Simulation summary

Compound	Space group	Case	Theory	Remark	Result
orthorhombic SiSr2	-	-	r2SCAN+SOC	The undoped crystal's own electrons and holes change the coefficient by 10 μV/K or more up to 10¹⁸ per cm³ at 600 K and up to 10¹⁹ at 900 K, and the second set's often at heavier doping and lower temperature too. Those values, of which some even have their sign reversed, hang on the gap, and on giving electrons and holes the same relaxation time. r2SCAN usually makes a gap too narrow	intrinsic thermopower at 600 K with a scattering rate proportional to the density of states -522 μV/K; intrinsic thermopower at 900 K with a scattering rate proportional to the density of states -351 μV/K
K4P2S6·4H2O	#14	(001) face, 2 H termination above SO and S, from the bulk band edges	r²SCAN	-	surface IP 5.1 eV